[DD-RSH-CAM] Si7C [I-42m], neutral Si vacancy (site 2 of 3), 32-atom cell: theoretical E_gap (HOMO-LUMO) = 0.079 eV
[PBEsol] PdF4 [I41md], iridium at the palladium position, 1/8 substitution: theoretical E_gap (HOMO-LUMO) = 0.085 eV
[BLYP+D3(BJ)] ordered In0.25Ga0.375Al0.375N [R3m], arsenic at the nitrogen position (site 1 of 8), 12.5% As substitution: theoretical E_gap (HOMO-LUMO) = 0.000 eV
[mBEEF] rutile PbO2, bromine at the oxygen position, 1/16 substitution: theoretical E_gap (HOMO-LUMO) = 0.000 eV
[DD-RSH-CAM] CaMg2PAs [P3m1], neutral missing magnesium atom (next to 1 As and 3 P), 30 atoms per supercell: theoretical E_gap (HOMO-LUMO) = 0.000 eV
[HISS] wolframite-type InVO4, zinc at the vanadium position, 1/4 substitution: theoretical E_gap (HOMO-LUMO) = 0.955 eV, total magnetization of the cell = 3 μ_B, largest atomic spin magnetic moment = 0.883 μ_B
[r2SCAN] ordered Mg0.5Cd0.25Zn0.25Te [I-42m], neutral missing zinc atom, 32 atoms per supercell: theoretical E_gap (HOMO-LUMO) = 0.000 eV
[r²SCAN+rVV10+SOC] Ge2Si [P1], bismuth at the germanium position (site 2 of 8), 1/16 substitution: theoretical E_gap (HOMO-LUMO) = 0.000 eV
[HSEsol] AsP, Ge substituting for As in a sheet, 12.5% Ge: theoretical E_gap (HOMO-LUMO) = 1.108 eV, total magnetization of the cell = 1 μ_B, largest atomic spin magnetic moment = 0.211 μ_B
[r2SCAN] NiTl2OsO6 [Fm-3m], neutral missing thallium atom, 40 atoms per supercell (remark: not the ground state; doubtful: the moment doesn't fit the electron count, so bands are partly filled on this k-mesh): theoretical E_gap (HOMO-LUMO) = 0.000 eV
[SCAN+rVV10] AuTlS2 [P4/mbm], silicon at the thallium position, 1/8 substitution: theoretical E_gap (HOMO-LUMO) = 0.000 eV
[r²SCAN+D3(BJ)-ATM] Bi2Ge3O9 [P63/m], As substituting for O (next to 1 Ge), 1 in 18: theoretical E_gap (HOMO-LUMO) = 1.258 eV